First-principles data

Within r²SCAN+rVV10 with HSE06 band edges, S substituting for O in C6H6N4O3Pb in P-1 (site 2i at 0.19 0.34 0.51) (remark: further charges may be stable) is found to have a zero-phonon line for electron capture in charge state +1 of 2.89 eV, a Franck-Condon shift dFC for capture of an electron by a center of charge +1 of 1.02 eV, an avg. phonon energy (e⁻ capture at q = +1) of 63 meV, a classical barrier for electron capture by multiphonon emission at a center of charge +1 of 0.85 eV, a luminescence band maximum for radiative capture of an electron by the defect with charge +1 of 1.86 eV and a 300 K emission peak width (FWHM) for capture of a CBM electron by the +1 charge state of 0.65 eV.

O substituting for As in In2AlAs3 in I-4m2 (site 4f at 0 0.5 0.57) was studied in r²SCAN+rVV10 with HSE06 band edges, where its zero-phonon line for electron capture in charge state 0 equals 0.67 eV, its Franck-Condon shift dFC for capture of an electron by a center of charge 0 equals 0.61 eV, its avg. phonon energy (e⁻ capture at q = 0) equals 21 meV, its lower-bound Huang-Rhys factor for capture of an electron by the defect with charge 0 equals 29.5 and its classical barrier for electron capture by multiphonon emission at a center of charge 0 equals 0.00 eV.

Within r²SCAN with HSE06 band edges, N substituting for S in Sr3B2S6 in C2/c (site 8f at 0.07 0.2 0.93) is found to have a zero-phonon line for electron capture in charge state 0 of 2.01 eV, a Franck-Condon shift dFC for capture of an electron by a center of charge 0 of 1.19 eV, an avg. phonon energy (e⁻ capture at q = 0) of 43 meV, a lower-bound Huang-Rhys factor for capture of an electron by the defect with charge 0 of 27.8, a classical barrier for electron capture by multiphonon emission at a center of charge 0 of 0.14 eV and a luminescence band maximum for radiative capture of an electron by the defect with charge 0 of 0.81 eV.

N substituting for As in BaGa2As2 in P21/c (site 4e at 0.29 0.11 0.97) was studied in r²SCAN+rVV10 with HSE06 band edges (remark: further charges may be stable), where its zero-phonon line (ZPL) for hole capture at q = -2 equals 1.33 eV, its lattice reorganization energy λ (h⁺ capture, initial q = -2) equals 0.37 eV, its average phonon energy ⟨ħω⟩ for hole trapping at a defect of charge -2 equals 20 meV, its HR factor S, lower limit (h⁺ capture, charge state -2) equals 18.7, its classical hole capture barrier (q = -2) equals 0.61 eV and its PL peak position for radiative hole capture by the -2 charge state equals 0.95 eV.

Nb on Zn's site in ZnInGaO4 in R3m was studied in r²SCAN with HSE06 band edges (remark: further charges may be stable), where its zero-phonon line (ZPL) for hole capture at q = +2 equals 2.37 eV, its lattice reorganization energy λ (h⁺ capture, initial q = +2) equals 0.97 eV, its average phonon energy ⟨ħω⟩ for hole trapping at a defect of charge +2 equals 72 meV and its HR factor S, lower limit (h⁺ capture, charge state +2) equals 13.5.

Within r²SCAN with HSE06 band edges, Sn on Ga's site in BaGaF5 in P212121 is found to have a zero-phonon line (ZPL) for hole capture at q = -1 of 5.59 eV, a lattice reorganization energy λ (h⁺ capture, initial q = -1) of 1.95 eV, an average phonon energy ⟨ħω⟩ for hole trapping at a defect of charge -1 of 44 meV, a HR factor S, lower limit (h⁺ capture, charge state -1) of 44.6, a classical hole capture barrier (q = -1) of 1.70 eV and a PL peak position for radiative hole capture by the -1 charge state of 3.65 eV.

Within r²SCAN with HSE06 band edges, the Ba vacancy in Ba2BN2F in Pnma (site 4c at 0.18 0.25 0.51) is found to have a zero-phonon line for electron capture in charge state -1 of 2.56 eV, a Franck-Condon shift dFC for capture of an electron by a center of charge -1 of 0.65 eV, an avg. phonon energy (e⁻ capture at q = -1) of 47 meV, a lower-bound Huang-Rhys factor for capture of an electron by the defect with charge -1 of 13.9, a classical barrier for electron capture by multiphonon emission at a center of charge -1 of 1.41 eV and a luminescence band maximum for radiative capture of an electron by the defect with charge -1 of 1.92 eV.

The N vacancy in Hf2N2S in Immm was studied in r²SCAN with HSE06 band edges, where its zero-phonon line for electron capture in charge state +2 equals 1.96 eV, its Franck-Condon shift dFC for capture of an electron by a center of charge +2 equals 0.55 eV, its avg. phonon energy (e⁻ capture at q = +2) equals 44 meV and its luminescence band maximum for radiative capture of an electron by the defect with charge +2 equals 1.42 eV.

Al substituting for Zr in Ba6SrZr(BO3)6 in R-3 was studied in r²SCAN with HSE06 band edges (remark: further charges may be stable), where its zero-phonon line for electron capture in charge state 0 equals 4.38 eV, its Franck-Condon shift dFC for capture of an electron by a center of charge 0 equals 1.22 eV, its avg. phonon energy (e⁻ capture at q = 0) equals 79 meV, its lower-bound Huang-Rhys factor for capture of an electron by the defect with charge 0 equals 15.5, its classical barrier for electron capture by multiphonon emission at a center of charge 0 equals 2.05 eV and its luminescence band maximum for radiative capture of an electron by the defect with charge 0 equals 3.16 eV.

Within r²SCAN with HSE06 band edges, Si substituting for vanadium in Ba2VN3 in Cmce (remark: further charges may be stable) is found to have a zero-phonon line for electron capture in charge state 0 of 1.73 eV, a Franck-Condon shift dFC for capture of an electron by a center of charge 0 of 0.47 eV, an avg. phonon energy (e⁻ capture at q = 0) of 57 meV, a lower-bound Huang-Rhys factor for capture of an electron by the defect with charge 0 of 8.2, a classical barrier for electron capture by multiphonon emission at a center of charge 0 of 0.85 eV and a luminescence band maximum for radiative capture of an electron by the defect with charge 0 of 1.26 eV.

Within r²SCAN+rVV10 with HSE06 band edges, the Te vacancy in BaAl2Te4 in P4/nbm (remark: further charges may be stable) is found to have a zero-phonon line for electron capture in charge state +2 of 1.34 eV, a Franck-Condon shift dFC for capture of an electron by a center of charge +2 of 0.93 eV, an avg. phonon energy (e⁻ capture at q = +2) of 7 meV, a lower-bound Huang-Rhys factor for capture of an electron by the defect with charge +2 of 134.4 and a classical barrier for electron capture by multiphonon emission at a center of charge +2 of 0.04 eV.

Si on V's site in AlVO4 in P-1 (site 2i at 0.2 0.1 0.84) was studied in r²SCAN with HSE06 band edges (remark: further charges may be stable), where its zero-phonon line for electron capture in charge state 0 equals 2.85 eV, its Franck-Condon shift dFC for capture of an electron by a center of charge 0 equals 1.09 eV, its avg. phonon energy (e⁻ capture at q = 0) equals 73 meV, its lower-bound Huang-Rhys factor for capture of an electron by the defect with charge 0 equals 14.9, its classical barrier for electron capture by multiphonon emission at a center of charge 0 equals 0.71 eV and its luminescence band maximum for radiative capture of an electron by the defect with charge 0 equals 1.76 eV.